Simulation summary

YSc2Ag (P4mm) was studied in DFT (r2SCAN), where its magnetization equals 0.29 T and its DOS spin polarization at E$_F$ equals 40 %.

Within r²SCAN+U, RbCoRuF6 (P-1) is found to have a magnetization of 0.083 T.

Within r²SCAN+U, NiVO$_4$ (Cm) is found to have a magnetization of 0.20 T.

Within DFT (r2SCAN), CrMn$_6$Ga$_3$ (P2$_1$/m) is found to have a magnetization of 0.90 T and a DOS spin polarization at E$_F$ of -5 %.

Within DFT (r2SCAN), V$_3$Cr$_2$Rh (P4/mmm) is found to have a magnetization of 0.036 T and a DOS spin polarization at E$_F$ of 79 %.

SrAg2CuF6 (P21/c) was studied in r²SCAN+U, where its magnetization equals 0.079 T.

Within DFT (r2SCAN), Sc$_2$FeRh (P4/mmm) is found to have a magnetization of 0.26 T and a DOS spin polarization at E$_F$ of -52 %.

Within r²SCAN+U, YVF$_6$ (Fm$\bar{3}$m) is found to have a magnetization of 0.17 T.

Within DFT (r2SCAN), Sc$_6$RhZn$_3$ (P2$_1$/m) is found to have a magnetization of 0.042 T and a DOS spin polarization at E$_F$ of 34 %.

Sr$_6$Ge$_2$NS (P2$_1$/c) was studied in r²SCAN+rVV10, where its magnetization equals 0.039 T and its DOS spin polarization at E$_F$ equals -91 %.

Within r²SCAN+U, LiNpVO$_6$ (P$\bar{1}$) is found to have a magnetization of 0.090 T.

Within DFT (r2SCAN), RbBeTiS3 (Cmcm) is found to have a magnetization of 0.091 T and a DOS spin polarization at E$_F$ of 100 %.

Within r²SCAN+U, Na$_3$NiSiO$_4$(CO$_3$) (P2$_1$/m) is found to have a magnetization of 0.080 T.

Ni12Al3Ge (P4/mmm) was studied in DFT (r2SCAN), where its magnetization equals 0.21 T and its DOS spin polarization at E$_F$ equals -65 %.

Within DFT (r2SCAN), Ti2Co4Ga3 (P-3m1) is found to have a magnetization of 0.49 T and a DOS spin polarization at E$_F$ of 31 %.

Within r²SCAN+rVV10, Y$_4$Sb$_2$Te (I$\bar{4}$2d) is found to have a magnetization of 0.089 T and a DOS spin polarization at E$_F$ of -24 %.